When OsYBa2O6 (Fm-3m) is measured, the Curie-Weiss temperature is -700 K (double perovskite). double perovskite OsYBa₂O₆ was studied in r²SCAN, where its Curie Weiss temperature equals -379 K. Within HSE06+BSE, BaNiO3 (P63mc) (-3% uniaxial strain along [11-20]) is found to have an energy of the lowest bright exciton of 2.691 eV. Mg₁₄HfAl intermetallic (Amm2) was studied in r²SCAN, where its reflectance (450 nm) equals 79 %, its reflectance (550 nm) equals 79 %, its reflectance (633 nm) equals 80 % and its reflectance (650 nm) equals 80 %. Within RPBE, the (001) surface plane of LiSc₄O₅ (lithium scandium oxide) (I4/m) (remark: on (001), next to Sc) is found to have a barrier to splitting gaseous H2 in RPBE of 0.12 eV, a transition-state energy for splitting H2 in RPBE of 0.12 eV and an energy of H2's fragments side by side in RPBE of -1.02 eV. Within r²SCAN, ScHf₂Rh intermetallic (Immm) is found to have a resistivity times mean free path along worst axis of 20.2 ×10⁻¹⁶ Ω m². Within r²SCAN, WRu₃Si₄ (tungsten ruthenium silicide) (R3) (+1.5% shear strain between [11-20] and [1-100]) is found to have a density of states within about 0.2 eV of the Fermi level of 0.533 states/eV per atom, an energy relative to the unstrained cell of 1.165 meV/atom and a shear stress of 1.843 GPa. The (010) surface of CaAgF3 (Pnma) (ending in half a plane of AgF over F) was studied in r²SCAN, where its tensile surface stress averaged over directions equals -0.4 N/m. titanium tetrafluoride (C2/c) was studied in r2SCAN+rVV10, where its rms displacement along one axis at 298 K (Ti) equals 0.129 Å and its rms displacement along one axis at 298 K (F) equals 0.152 Å. Within r²SCAN, BTO (C2/c) is found to have an electron density of states mass of 16 m_e, an effective density of conduction states at 300 K of 1.6e+21 per cm³, a distance to the next conduction band of 0.00 eV, a hole mass of 2.3 m_e, a hole density of states mass of 3.2 m_e and an effective density of valence states at 300 K of 1.4e+20 per cm³. scheelite yttrium lithium fluoride was studied in r²SCAN, where its bulk over shear modulus equals 2.59, its longitudinal sound speed equals 5.75 km/s, its transverse sound speed equals 2.90 km/s, its mean sound speed equals 3.26 km/s, its Debye temperature equals 425 K and its minimum lattice thermal conductivity equals 1.2 W/(m K). Within r2SCAN+rVV10 shifted to the HSE06 gap, C₉H₉NO₃ (P1̄) is found to have a refractive index at 589 nm (at 39° from b) of 1.52, a refractive index at 589 nm (at 45° from a) of 1.92 and a refractive index at 589 nm (at 52° from c) of 3.28. Within r2SCAN with HSE06 band edges, beryllium diphosphide (C2/c) (remark: only lower bounds) is found to have a p type limit above valence band of -0.66 eV and a n type limit below conduction band of -0.92 eV. Within r2SCAN with HSE06 band edges, an Er₃Si₅ contact to Si(110), with P segregated at the interface (remark: this method failed its lab check; 4f levels left out) is found to have an electron barrier of 0.37 eV and a hole barrier of 0.74 eV. Within r²SCAN, Sc2CoPd (P4/mmm) is found to have a unscreened plasma energy of free electrons of 5.29 eV, a least unscreened plasma energy over polarisations of 4.75 eV, a lowest plasmon of 11.75 eV, a plasmonic quality −ε1/ε2 at 633 nm of 0.01, a sunlight absorbed by an opaque piece of 46 % and a daylight through a 10 nm film of 37 %. Within r²SCAN, LaSeS (P4/nmm) is found to have a shear modulus of 37.4 GPa, a Young's modulus of 96.9 GPa, a Poisson ratio of 0.29, a density of 5.71 g/cm³, a hydrostatic bulk modulus of 78.1 GPa and a universal anisotropy index of 0.24. Within DFT-LDA, Ru substituting for Pd in L12 PdCu3 (Pm-3m) (1 in 8) (remark: doubtful: it includes the strain energy of another functional's geometry) is found to have a substitution energy of 1.8 eV. Within PET-OMAD-S+D3(BJ) (machine-learned potential), Ti₂Ru₃BiAs (titanium ruthenium bismuth arsenide) (Cm) is found to have a volume of 16 Å³/atom. Cr₃Te₄ (chromium telluride) (R3̄) was studied in PET-OMat-S (machine-learned potential), where its volume equals 23 Å³/atom. Nb₂Mn₂Al intermetallic (C2/m) (double counting: fixed, bands: pbesol, kelvin: 600) was studied in PBEsol+DMFT at 600 K with a fixed double counting, where its magnetic ions' share of the states at the poorer edge of the gap by DMFT, taken as 0 if there is no gap or a wide band sets it equals 0.00 %. Within GGA-PBEsol, Ag₄HF₃ (Pm3̄m) is found to have an electron effective mass of 0.38 m_e. HgZnSe₂ (mercury zinc selenide) (Cm) was studied in HSE, where its volume equals 26 Å³/atom. Within GGA-PBEsol, RbNa₂Sc₃S₆ (rubidium sodium scandium sulfide) (Cm) (on the lattice of RbNa2Sc3Se6) (remark: doubtful: a control may not isolate what it is meant to, or may not be quite as described; without LO-TO splitting) is found to have a highest zone-center phonon of 306 cm-1. Within r²SCAN, Sr₂In₇ intermetallic (P3̄m1) is found to have a colour CIELAB (L*) of 85, a colour CIELAB (a*) of 3, a colour CIELAB (b*) of 1 and a colour CIELAB (C*) of 3. Within r2SCAN+rVV10, C₂H₉BKN (P2₁/c) is found to have an elastic constant (C46) of -0.9 GPa. Within r²SCAN, Na₃Nd₂YS₆ (sodium neodymium yttrium sulfide) (C2/m) is found to have an electron effective mass of 0.56 m_e. LaCo intermetallic (R3̄m) was studied in r2SCAN+rVV10, where its magnetisation equals 0.46 T and its spin polarisation at Fermi level equals 22 %. Zr₂Co₁₂GaSi₆ (zirconium cobalt gallium silicide) (Pm) (close pair) was studied in r2SCAN+SOC (remark: doubtful: it includes the strain energy of another functional's geometry), where its interaction energy of the pair (negative for attraction) equals 0.525 eV. Within r2SCAN+rVV10, the Ir(111)/TmMg(111) interface is found to have a work of separation of 4.69 J/m², a shortest distance across of 2.68 Å and a contact potential of 2.75 eV. Within r2SCAN+rVV10, SnN₂H₄F₂ (C2/m) (at 300 K) is found to have a median speed (heat carriers along the best direction) of 4.6 km/s and a median lifetime (heat carriers along the best direction) of 5.0 ps. Within r²SCAN, Cr₅AlC₄ (chromium aluminum carbide) (P6₃/mmc) is found to have a density of 5.58 g/cm³, a cohesive energy of 5.15 eV/atom and a states at Fermi level of 0.648 per eV per atom. Within r²SCAN, SrMg2Pt3 (P6/mmm) is found to have a mean Bader charge (Sr) of 1.41 e, a mean Bader charge (Mg) of 1.56 e and a mean Bader charge (Pt) of -1.51 e. YPd2Zn9 (I41/amd) was studied in r²SCAN, where its volume equals 16 Å³/atom.